Simulation summary

CsTl2F7 (Cmmm); r²SCAN shifted to the HSE06 gap; n (E ∥ a, λ = 589 nm): 1.65; refractive index n along [010] at λ = 589 nm: 1.64; refractive index n_c at 589 nm: 1.63
Rb2Ce2MgSe6 (C2/m); r²SCAN+rVV10 shifted to the HSE06 gap; RI (λ = 589 nm, ⊥ ab plane): 2.43; refractive index n along [010] at λ = 589 nm: 3.13; n (E ∥ a, λ = 589 nm): 3.15